indium scandium oxide (InScO₃) (C2/m, no. 12) by SevenNet-0+D3(BJ) (machine-learned potential) => unit cell volume (Z = 4) 255.8 Å³
Pt3AgGaGe (P-6m2) by r2SCAN => unit cell volume (Z = 1) 107.6 Å³
hafnium zirconium nickel germanide (HfZrNi₂Ge₂) (Pmn2₁, no. 31) by PBEsol => unit cell volume (12 atoms) 180.7 Å³
indium titanium fluoride (InTiF₄) (Cmc2₁, no. 36) by r2SCAN+U => unit cell volume (Z = 4) 380.9 Å³, volume per atom 15.87 Å³
lithium promethium terbium telluride (Li₂PmTbTe₄) (P2/m, no. 10) by r2SCAN+rVV10 => unit cell volume (8 atoms) 232.8 Å³, volume per atom 29.10 Å³
Sr-Mg compound Sr₄Mg₃ (I4/mmm, no. 139) by r2SCAN => unit cell volume (14 atoms) 561.3 Å³
RbHg2FeF8 (P-1) by r2SCAN+U => unit cell volume (Z = 1) 195.4 Å³
Au-Zn-In compound Au₂Zn₂In (P4/mbm, no. 127) by PET-OMat-S (machine-learned potential) => unit cell volume 186.1 Å³, number of formula units Z 2, volume per atom 18.61 Å³
ScF₃ (scandium trifluoride) (Pm3̄m, no. 221) by r2SCAN => unit cell volume 66.01 Å³, number of atoms in the cell 4, volume per atom 16.50 Å³
indium scandium nitride (In₂ScN₃) (P3̄m1, no. 164) by PET-OMat-S (machine-learned potential) => unit cell volume (6 atoms) 75.13 Å³
Na2ReBr6 (R-3) by r2SCAN+rVV10 => unit cell volume (hexagonal axes, Z = 3) 765.7 Å³
barium yttrium oxide (Ba₃Y₄O₉) (R3, no. 146) by PBEsol => unit cell volume (hexagonal axes, Z = 3) 800.4 Å³
C₂LaNaO₆ (Pmc2₁, no. 26) by HSE06 => unit cell volume (20 atoms) 241.4 Å³
B2 AuLu by RPBE => unit cell volume 45.62 Å³, number of formula units Z 1
Y-Pd-Al compound Y₄Pd₃Al₁₆ (P4/mmm, no. 123) by PBEsol => unit cell volume 416.8 Å³, number of formula units Z 1
Lu₂Se₃ (lutetium sesquiselenide) (C2/m, no. 12) by r2SCAN+rVV10 => unit cell volume (Z = 8) 1020 Å³, volume per atom 25.49 Å³
NbWNiSi6 (I4mm) by PET-OMat-S (machine-learned potential) => unit cell volume (Z = 2) 246.0 Å³
silver copper iron fluoride (Ag₂CuFeF₇) (C2/c, no. 15) by r2SCAN+U => unit cell volume 587.0 Å³, number of formula units Z 4
GaAl3N4 (Cm) by PET-MAD-S 1.6 (machine-learned potential) => unit cell volume 170.6 Å³, number of atoms in the cell 16, volume per atom 10.66 Å³
strontium zirconium lead oxide (SrZrPb₂O₇) (C2, no. 5) by PBEsol => unit cell volume 306.4 Å³, number of atoms in the cell 22, volume per atom 13.93 Å³
C₃GeSi₅Sn (Cm, no. 8) by GFN1-xTB (tight binding) => unit cell volume 311.2 Å³, number of formula units Z 2, volume per atom 15.56 Å³
ZrTe2 (P63mc) by HSE06+D3(BJ) => unit cell volume (6 atoms) 170.8 Å³
Nb-Mo-W-Al compound Nb₂Mo₂WAl (Cm, no. 8) by PET-OMat-S (machine-learned potential) => unit cell volume (12 atoms) 199.9 Å³, volume per atom 16.66 Å³
H₄Lu₂S₂Sr (I4/mmm, no. 139) by r2SCAN => unit cell volume (18 atoms) 262.0 Å³